Simulation summary

compound; space group; method; remark; result
Y4SiN3; P63/mmc; r2SCAN; -; bulk modulus B0 135 GPa
AuCu₃/silicon(111) stack; -; r2SCAN with HSE06 band edges; this method failed its lab check; "electron injection barrier 0.80 eV; hole injection barrier 0.32 eV"
CaPdAuBi; #216; r2SCAN; elastically unstable; density 10.6 g/cm3
Ba₈PdAu₂In; #10; r2SCAN; -; "Ba 5d partial density of states at the Fermi level per eV per Ba atom 0.91; Pd 4d partial density of states at the Fermi level per eV per Pd atom 0.048; Au 5d partial density of states at the Fermi level per eV per Au atom 0.019; In 5s partial density of states at the Fermi level per eV per In atom 0.073; In 5p partial density of states at the Fermi level per eV per In atom 1.40"